Computed values

## ordered In0.25Ga0.75As0.5Sb0.5 (space group Amm2), at 4 GPa
r2SCAN results
lowest optical phonon at the zone centre (negative if imaginary): 36.83 cm⁻¹

## layered perovskite Sr2RuO4 (space group I4/mmm)
r2SCAN results
energy of formation: -2.35 eV per atom

## 66.7HfO2–11.1Al2O3–22.2ZrO2 glass (mol%)
r2SCAN+rVV10 results
remark: a learned potential made the glass
density: 7.820 g/cm³
Young's modulus: 154.735 GPa
mean coordination of the cations: 6.187
mean bond length: 2.072 Å
formation energy: -3.626 eV/atom

## Mg2AlB6 (space group Pbam)
r2SCAN results
mean Bader basin volume (Mg): 5.0 Å³
mean Bader basin volume (Al): 4.3 Å³
mean Bader basin volume (B): 11.6 Å³

## C6H4IN3 (space group Cmce)
r2SCAN+rVV10 results
energy above hull: 406 meV/atom
cohesive energy: 4.92 eV/atom
density: 2.28 g/cm³
formation energy with spin-orbit coupling: 0.187 eV/atom

## LiMnN (space group Pmn2_1), on the lattice of LiFeN
r2SCAN results
density of states within about 0.2 eV of the Fermi level: 0.262 states/eV per atom
spin polarisation near the Fermi level: 13.50 %
largest spin moment on one atom: 1.124 μB

## ScTaSi2O8 (space group I-4m2)
r2SCAN results
electron Frohlich coupling: 3.73
electron polaron binding: 324 meV
hole Frohlich coupling: 3.84
hole polaron binding: 334 meV
mean longitudinal polar phonon: 82 meV

## RaSrSTe (space group R3m), on the lattice of BaSrSTe
HSE06 results
bulk modulus: 44 GPa

## MnRhCoSi (space group F-43m), -2% biaxial strain in the (001) plane
r2SCAN results
net moment: 1.25 μB per atom

## Sr2BN2Cl (space group R-3m)
PBEsol results
remark: doubtful
hole mass (harmonic mean over directions): 3.304 m_e

## monolayer WSe2 on RhTe2
r2SCAN+rVV10 results
unrelaxed work of separation: 0.318 J/m²
spacing: 3.441 Å
work function of the contact: 5.179 eV
change of vacuum level on adding the sheet: -0.425 eV

## HgGeSe (space group Pmn2_1), +3.6% biaxial strain in the (001) plane
PBEsol results
remark: doubtful
energy relative to the unstrained cell: 11.34 meV/atom